Calculated properties

Ca4Se3S (P2/c) | r2SCAN+rVV10 shifted to the HSE06 gap | n$_{∞}$ 2.22 | ε$_{∞}$ 4.94 | n(589 nm) 2.32 | double refraction at long wavelengths 0.000 | refractive-index anisotropy at 589 nm 0.000 | V-number 16
SrVOF$_{5}$ (Pbcm) | r2SCAN shifted to the HSE06 gap | n$_{∞}$ 1.66 | ε$_{∞}$ 2.75 | n(589 nm) 1.68 | double refraction at long wavelengths 0.080 | refractive-index anisotropy at 589 nm 0.087 | V-number 39
rubidium thallium uranium telluride (Rb$_{3}$TlU$_{2}$Te$_{6}$) (C2/m) | r2SCAN+rVV10 shifted to the HSE06 gap | n$_{∞}$ 2.63 | ε$_{∞}$ 6.92 | n(589 nm) 2.92 | double refraction at long wavelengths 0.455 | refractive-index anisotropy at 589 nm 0.516 | E$_{onset}$ (direct absorption, α = 1/μm) 1.28 eV
LiGeBS$_{4}$ (I$\bar{4}$) | r2SCAN shifted to the HSE06 gap | n$_{∞}$ 2.30 | ε$_{∞}$ 5.29 | n(589 nm) 2.39 | double refraction at long wavelengths 0.028 | refractive-index anisotropy at 589 nm 0.024 | V-number 19
Cu2Mo(NH3)4(CN)8 (Fdd2) | r2SCAN+rVV10 shifted to the HSE06 gap | n$_{∞}$ 1.73 | ε$_{∞}$ 3.01 | n(589 nm) 1.77 | double refraction at long wavelengths 0.039 | refractive-index anisotropy at 589 nm 0.041 | V-number 24
thallium technetium chloride (Tl$_{2}$TcCl$_{6}$) (P$\bar{3}$m1) | r2SCAN+rVV10 shifted to the HSE06 gap | n$_{∞}$ 2.16 | ε$_{∞}$ 4.66 | n(589 nm) 2.27 | double refraction at long wavelengths 0.047 | refractive-index anisotropy at 589 nm 0.055 | V-number 12
C2H6K3O8P (P-1) | r2SCAN+rVV10 shifted to the HSE06 gap | n$_{∞}$ 1.52 | ε$_{∞}$ 2.30 | n(589 nm) 1.53 | double refraction at long wavelengths 0.071 | refractive-index anisotropy at 589 nm 0.075 | V-number 74
Ca3Al3TaSi2O14 (P321) | r2SCAN shifted to the HSE06 gap | n$_{∞}$ 1.73 | ε$_{∞}$ 3.00 | n(589 nm) 1.75 | double refraction at long wavelengths 0.024 | refractive-index anisotropy at 589 nm 0.026 | V-number 55
SnSbSe (R$\bar{3}$m) | r2SCAN+rVV10 shifted to the HSE06 gap | n$_{∞}$ 5.25 | ε$_{∞}$ 27.6 | n(589 nm) 4.68 | double refraction at long wavelengths 0.809 | refractive-index anisotropy at 589 nm 0.925 | E$_{onset}$ (direct absorption, α = 1/μm) 0.43 eV
potassium actinium neptunium sulfide (K$_{3}$AcNp$_{2}$S$_{6}$) (C2/m) | r2SCAN+rVV10 shifted to the HSE06 gap | n$_{∞}$ 2.27 | ε$_{∞}$ 5.13 | n(589 nm) 2.68 | double refraction at long wavelengths 0.295 | refractive-index anisotropy at 589 nm 0.757 | E$_{onset}$ (direct absorption, α = 1/μm) 1.97 eV
C$_{10}$H$_{4}$Cl$_{2}$N$_{2}$S (P$\bar{1}$) | r2SCAN+rVV10 shifted to the HSE06 gap | n$_{∞}$ 2.17 | ε$_{∞}$ 4.71 | n(589 nm) 2.70 | double refraction at long wavelengths 1.041 | refractive-index anisotropy at 589 nm 2.081 | E$_{onset}$ (direct absorption, α = 1/μm) 2.18 eV
manganese vanadium oxide (MnV$_{2}$O$_{6}$) (C2/c) | r2SCAN+U shifted to the HSE06 gap | n$_{∞}$ 2.16 | ε$_{∞}$ 4.69 | n(589 nm) 2.33 | double refraction at long wavelengths 0.199 | refractive-index anisotropy at 589 nm 0.316 | E$_{onset}$ (direct absorption, α = 1/μm) 2.73 eV
Ag$_{5}$IF$_{4}$ (C2/m) | r2SCAN shifted to the HSE06 gap | n$_{∞}$ 2.26 | ε$_{∞}$ 5.12 | n(589 nm) 2.44 | double refraction at long wavelengths 0.104 | refractive-index anisotropy at 589 nm 0.318 | E$_{onset}$ (direct absorption, α = 1/μm) 1.92 eV
potassium osmium bromide (KOsBr$_{6}$) (C2/c) | r2SCAN+rVV10 shifted to the HSE06 gap | n$_{∞}$ 2.44 | ε$_{∞}$ 5.95 | n(589 nm) 2.85 | double refraction at long wavelengths 0.182 | refractive-index anisotropy at 589 nm 0.382 | E$_{onset}$ (direct absorption, α = 1/μm) 1.67 eV
KRaGdWO$_{6}$ (F$\bar{4}$3m) | r2SCAN shifted to the HSE06 gap | n$_{∞}$ 2.08 | ε$_{∞}$ 4.32 | n(589 nm) 2.14 | V-number 24 | E$_{onset}$ (direct absorption, α = 1/μm) 4.13 eV | calculated energy difference ΔE (absorption onset minus band gap) 0.28 eV
Nd$_{6}$Si$_{4}$S$_{17}$ (P$\bar{1}$) | r2SCAN shifted to the HSE06 gap | n$_{∞}$ 2.39 | ε$_{∞}$ 5.73 | n(589 nm) 2.51 | double refraction at long wavelengths 0.057 | refractive-index anisotropy at 589 nm 0.067 | V-number 16
rubidium cerium manganese oxide (Rb$_{2}$CeMnO$_{4}$) (P2/m) | r2SCAN+U shifted to the HSE06 gap | n$_{∞}$ 1.92 | ε$_{∞}$ 3.70 | n(589 nm) 1.98 | double refraction at long wavelengths 0.169 | refractive-index anisotropy at 589 nm 0.205 | V-number 19
magnesium gold indium sulfide (Mg$_{2}$AuInS$_{4}$) (I$\bar{4}$2m) | r2SCAN shifted to the HSE06 gap | n$_{∞}$ 2.32 | ε$_{∞}$ 5.37 | n(589 nm) 2.54 | double refraction at long wavelengths 0.054 | refractive-index anisotropy at 589 nm 0.130 | E$_{onset}$ (direct absorption, α = 1/μm) 2.19 eV
Ba2BiVO6 (Cmc21) | r2SCAN shifted to the HSE06 gap | n$_{∞}$ 1.96 | ε$_{∞}$ 3.83 | n(589 nm) 2.01 | double refraction at long wavelengths 0.114 | refractive-index anisotropy at 589 nm 0.128 | V-number 26
CsUO$_{3}$F (P2$_{1}$/m) | r2SCAN shifted to the HSE06 gap | n$_{∞}$ 1.83 | ε$_{∞}$ 3.34 | n(589 nm) 1.88 | double refraction at long wavelengths 0.125 | refractive-index anisotropy at 589 nm 0.113 | V-number 23
Na4LiAt5 (R-3m) | r2SCAN shifted to the HSE06 gap + SOC | n$_{∞}$ 2.06 | ε$_{∞}$ 4.25 | n(589 nm) 2.19 | double refraction at long wavelengths 0.001 | refractive-index anisotropy at 589 nm 0.001 | E$_{onset}$ (direct absorption, α = 1/μm) 2.57 eV
NaLaCr2O8 (I-4m2) | r2SCAN shifted to the HSE06 gap | n$_{∞}$ 2.05 | ε$_{∞}$ 4.18 | n(589 nm) 2.13 | double refraction at long wavelengths 0.121 | refractive-index anisotropy at 589 nm 0.132 | V-number 17
cobalt gold oxide (CoAuO$_{2}$) (R$\bar{3}$m) | r2SCAN+U shifted to the HSE06 gap | n$_{∞}$ 3.26 | ε$_{∞}$ 10.6 | n(589 nm) 4.17 | double refraction at long wavelengths 0.466 | refractive-index anisotropy at 589 nm 1.082 | E$_{onset}$ (direct absorption, α = 1/μm) 2.36 eV
Nb$_{3}$IBr$_{7}$ (P3m1) | r2SCAN+rVV10 shifted to the HSE06 gap | n$_{∞}$ 2.70 | ε$_{∞}$ 7.30 | n(589 nm) 2.48 | double refraction at long wavelengths 0.371 | refractive-index anisotropy at 589 nm 0.167 | E$_{onset}$ (direct absorption, α = 1/μm) 1.22 eV
lithium scandium iodide (Li$_{3}$ScI$_{6}$) (C2) | r2SCAN shifted to the HSE06 gap + SOC | n$_{∞}$ 2.09 | ε$_{∞}$ 4.35 | n(589 nm) 2.19 | double refraction at long wavelengths 0.020 | refractive-index anisotropy at 589 nm 0.028 | V-number 13
C$_{32}$H$_{36}$FeN$_{4}$ (P$\bar{1}$) | r2SCAN+rVV10 shifted to the HSE06 gap | n$_{∞}$ 2.11 | ε$_{∞}$ 4.47 | n(589 nm) 2.65 | double refraction at long wavelengths 0.818 | refractive-index anisotropy at 589 nm 1.609 | E$_{onset}$ (direct absorption, α = 1/μm) 1.56 eV
rubidium sodium thallium bromide (RbNa$_{2}$TlBr$_{6}$) (R3) | r2SCAN+rVV10 shifted to the HSE06 gap | n$_{∞}$ 1.88 | ε$_{∞}$ 3.52 | n(589 nm) 2.00 | double refraction at long wavelengths 0.003 | refractive-index anisotropy at 589 nm 0.001 | E$_{onset}$ (direct absorption, α = 1/μm) 2.71 eV
tetragonal As1 Ca4 N1 Se1 (I4mm, no. 107) | r2SCAN shifted to the HSE06 gap | n$_{∞}$ 2.48 | ε$_{∞}$ 6.15 | n(589 nm) 2.80 | double refraction at long wavelengths 0.055 | refractive-index anisotropy at 589 nm 0.215 | E$_{onset}$ (direct absorption, α = 1/μm) 2.14 eV
rubidium terbium zinc telluride (RbTbZnTe$_{3}$) (Cmcm) | r2SCAN+rVV10 shifted to the HSE06 gap | n$_{∞}$ 2.56 | ε$_{∞}$ 6.55 | n(589 nm) 2.86 | double refraction at long wavelengths 0.168 | refractive-index anisotropy at 589 nm 0.344 | E$_{onset}$ (direct absorption, α = 1/μm) 2.25 eV
SrBiS$_{2}$F (P4/nmm) | r2SCAN shifted to the HSE06 gap + SOC | n$_{∞}$ 3.64 | ε$_{∞}$ 13.3 | n(589 nm) 3.90 | double refraction at long wavelengths 1.503 | refractive-index anisotropy at 589 nm 1.494 | E$_{onset}$ (direct absorption, α = 1/μm) 0.71 eV
Li(H$_{2}$SO$_{4}$)$_{3}$(HSO$_{4}$) (P1) | r2SCAN+rVV10 shifted to the HSE06 gap | n$_{∞}$ 1.56 | ε$_{∞}$ 2.44 | n(589 nm) 1.57 | double refraction at long wavelengths 0.066 | refractive-index anisotropy at 589 nm 0.068 | V-number 90
Na$_{4}$EuGe$_{2}$Te$_{6}$ (C2) | r2SCAN+rVV10 shifted to the HSE06 gap | n$_{∞}$ 2.50 | ε$_{∞}$ 6.25 | n(589 nm) 2.46 | double refraction at long wavelengths 0.254 | refractive-index anisotropy at 589 nm 0.099 | E$_{onset}$ (direct absorption, α = 1/μm) 1.64 eV